{"compound": "tetragonal CoNi2InN", "space_group": "P4/mmm", "method": "r2SCAN", "bulk modulus K [GPa]": 198}